DFT results

Within PBE, Cu3TiS3I (space group No. 160) is found to have a cell volume V (hexagonal axes, Z = 3) of 546.2 Å³.

Within r2SCAN, the tantalum vanadium silicide TaVSi4 (space group No. 3) is found to have a cell volume V (18 atoms) of 243.6 Å³ and a volume per atom of 13.53 Å³.

Within r2SCAN, GaAlNP (space group No. 25) is found to have a cell volume V of 60.50 Å³ and a number of formula units Z of 1.

Within PBE+U, the barium lead zirconium oxide BaPbZr2O6 (space group No. 25) is found to have a cell volume V of 151.4 Å³, a number of atoms in the cell of 10 and a volume per atom of 15.14 Å³.

Within r2SCAN, the cerium osmium boride CeOs4B4 (space group No. 86) is found to have a cell volume V (Z = 2) of 227.9 Å³.

Hg2STe (space group No. 115) was studied in SCAN, where its cell volume V equals 119.4 Å³ and its number of formula units Z equals 1.

the La-Pd-Al compound LaPd4Al (space group No. 65) was studied in r2SCAN-L, where its cell volume V equals 221.1 Å³, its number of atoms in the cell equals 12 and its volume per atom equals 18.43 Å³.

Within MACE-MPA-0 (machine-learned potential), the Cr-Pd-Cu compound CrPd2Cu6 (space group No. 12) is found to have a cell volume V (18 atoms) of 236.8 Å³ and a volume per atom of 13.16 Å³.

the gold scandium oxide AuScO2 (space group No. 123) was studied in rVV10, where its cell volume V equals 59.25 Å³ and its number of formula units Z equals 1.

Within r2SCAN, the scandium gallium niobium oxide ScGaNb2O8 (space group No. 8) is found to have a cell volume V (24 atoms) of 313.9 Å³ and a volume per atom of 13.08 Å³.

TlSe-type In0.5Ga0.5Te (space group No. 140) was studied in r2SCAN+rVV10, where its cell volume V equals 477.0 Å³, its number of atoms in the cell equals 16 and its volume per atom equals 29.81 Å³.

Li2RhAl (space group F-43m) was studied in PBEsol, where its cell volume V equals 209.4 Å³ and its number of formula units Z equals 4.

ScAuIn5 (space group P4/mmm) was studied in r2SCAN, where its cell volume V equals 163.8 Å³ and its number of formula units Z equals 1.

Ti3HfNb2GeSi2 (space group No. 38) was studied in r2SCAN, where its cell volume V equals 295.6 Å³ and its number of atoms in the cell equals 18.

CsK2H6N3 (space group Cm) was studied in HSE06, where its cell volume V (24 atoms) equals 384.7 Å³.

Ba2SnSbO6 (space group Fm-3m) was studied in r2SCAN, where its cell volume V equals 588.0 Å³, its number of atoms in the cell equals 40 and its volume per atom equals 14.70 Å³.